| Crystal | Space group | Functional | Result |
|---|---|---|---|
| GeSiO4 | F-43m | MACE-MPA-0 (machine-learned potential) | cell volume V 460.4 Å³; number of formula units Z 4; volume per atom 19.18 Å³ |
| FeRhCoSi | F-43m | r2SCAN | unit cell volume (Z = 4) 194.6 Å³ |
| cubic zirconium(IV) oxide | Fm-3m | r2SCAN | unit cell volume 131.8 Å³; number of atoms in the cell 12 |
| VRh2Ga | I4/mmm | r2SCAN | unit cell volume 108.6 Å³; number of formula units Z 2 |
| Al3AgTi2 | Cmmm | r2SCAN | volume of the conventional unit cell (12 atoms) 192.5 Å³ |
| Li2ScInS4 | P2221 | PBEsol | unit cell volume (Z = 2) 358.3 Å³ |
| SnMnSe3 | P21/m | r2SCAN+rVV10 | unit cell volume (10 atoms) 237.9 Å³ |
| CuAl2-type NiTa2 | - | LDA | volume of the unit cell 177.4 Å³; number of formula units Z 4 |
| Cu7Si | Immm | PBEsol | conventional cell volume 182.4 Å³; number of formula units Z 2; volume per atom 11.40 Å³ |
| Ti3VO8 | C222 | PBEsol | unit-cell volume (24 atoms) 267.9 Å³ |
| L12 Rh3Nb | - | HSE06 | cell volume 56.80 Å³; number of atoms in the cell 4 |
| Pt5W | P4/mmm | PET-OMat-S (machine-learned potential) | cell volume V 93.73 Å³; number of atoms in the cell 6; volume per atom 15.62 Å³ |
| W2LaAs5 | P-1 | r2SCAN+rVV10 | volume of the conventional unit cell 314.7 Å³; number of atoms in the cell 16 |
| SnSi2 | I41/amd | LDA | unit cell volume 229.4 Å³; number of atoms in the cell 12 |
| PbAl2SrO6 | P4/mmm | PET-OMAD-S (machine-learned potential) | cell volume V 107.5 Å³; number of formula units Z 1 |
| ordered Sb2Te2.5Se0.5 | Cm | r2SCAN+rVV10 | cell volume (20 atoms) 638.0 Å³; volume per atom 31.90 Å³ |